Computed values

Task: estimate the DFT (LDA) result for CuAu-I-type MnNi.
Answer: magnetic moment 0.00 μB/formula unit

Q: What does r2SCAN+rVV10 give for cesium telluride (Cs$_2$Te$_3$) (Cmc2$_1$)?
A: The magnetic moment is 0.00 μB/formula unit.

Task: estimate the DFT-PBEsol result for magnesium chromium nickel oxide (Mg$_5$CrNi$_2$O$_8$) (P4/mmm) (remark: another spin order may be lower).
Answer: magnetic moment 6.48 μB/formula unit

Q: What does DFT-r2SCAN give for intermetallic La$_2$Mn$_2$Ni$_{15}$ (R$\bar{3}$m)?
A: The magnetic moment is 14.80 μB/formula unit.

Task: estimate the DFT-HSE06 result for CdZnGeS$_4$ (I$\bar{4}$).
Answer: magnetic moment 0.00 μB/formula unit

Q: What does DFT-r2SCAN give for HgGa$_2$Te$_4$ (mercury gallium telluride) (Cmc2$_1$)?
A: The magnetic moment is 0.00 μB/formula unit.

Task: estimate the DFT-r2SCAN result for intermetallic VCrAl (P3m1).
Answer: magnetic moment 0.00 μB/formula unit

Task: estimate the DFT-r2SCAN result for Ba5Sn3 (I4/mcm).
Answer: magnetic moment 0.00 μB/formula unit